r²SCAN+rVV10 with HSE06 band edges gives oxygen substituting for sulfur (O_S) in rhombohedral HfS₂ (hafnium disulphide) (No. 166) (site 6c at 0 0 0.21, in the growth that favours it most) an E_f(q = 0, EF = E_VBM) of 0.56 eV.
r²SCAN gives orthorhombic Ni₂Pd₃Zn (No. 65) a Fermi-level density of states of 0.53 per eV per atom.
r²SCAN gives hexagonal Ti₄AlC₂Se (No. 187) an electron occupation of the 4p subshell per selenium atom of 4.6 and an occupied Se 4p band center relative to the Fermi level of -4.78 eV.
r²SCAN+rVV10 shifted to the HSE06 gap gives triclinic C₁₈H₁₄N₄O₂ (No. 2) a n (λ = 589 nm, E at 46° to b) of 1.59, a refractive index at 589 nm for light polarized at 21° to a of 1.97 and a refractive index (589 nm, 39° from c) of 2.18.
r²SCAN gives monoclinic BiMgTiO₅ (No. 14) a density of states at the Fermi level with spin-orbit coupling of 0.17 per eV per atom.
r²SCAN predicts that Zn6Al (P4/nbm) has an atomic volume of 15.6 Å3/atom.
G0W0 from HSE06 with spin-orbit coupling predicts that monoclinic Ge₂SiAs₃ (No. 12) has a signed inversion gap at the G0W0 level (negative when bands are inverted) of 1.63 eV and an energy margin of the topological classification (G0W0) of 1.63 eV.
HSE gives tetragonal In₂SiS (No. 122) a formation energy of -0.22 eV per atom.
r²SCAN+SOC predicts that the (110) surface of WIr2In (P4/mmm) (12.1 Å film) has a work function φ of 4.66 eV.
r²SCAN predicts that Nb2Ni4Al3Ge3 (I4/mmm) (at 10 GPa) has a frequency of the lowest Γ-point optical mode (negative values denote imaginary frequencies) of 101.3 cm^-1.
HSE predicts that monoclinic Ca₂C₃ (No. 12) has a calculated smallest direct gap of 1.99 eV.
r²SCAN predicts that triclinic K₃Tl(IO₃)₆ (No. 2) has a calculated smallest direct gap of 2.88 eV and a calculated band gap including spin-orbit coupling of 2.82 eV.
HSE predicts that Ti7P3 (P63mc) has an electronic density of states near the Fermi level (within about 0.4 eV) of 0.591 states/eV per atom.
HSE predicts that monoclinic NaTl₃Te₂ (No. 12) has a calculated smallest direct gap of 1.33 eV.
r²SCAN predicts that tetragonal EuRuGe (No. 129) has a Fermi-level DOS projected onto Eu 5d orbitals (per eV per Eu atom) of 0.36, a Fermi-level DOS projected onto Eu 4f orbitals (per eV per Eu atom) of 0.68, a Fermi-level DOS projected onto Ru 4d orbitals (per eV per Ru atom) of 0.47, a Fermi-level DOS projected onto Ge 4s orbitals (per eV per Ge atom) of 0.014 and a Fermi-level DOS projected onto Ge 4p orbitals (per eV per Ge atom) of 0.22.
r²SCAN gives orthorhombic ZrTa₃B₄ (No. 25) a formation energy of -0.84 eV per atom.